crystal & space group & method & G-modulus [GPa] & Young modulus [GPa] & Poisson's ratio & volumetric mass density [g/cm3] & modulus of hydrostatic compression [GPa] & elastic anisotropy (universal index) \\
\hline
MnPd9Al2 & #123 & r²SCAN & 51.0 & 139 & 0.37 & 10.1 & 175 & 2.1 \\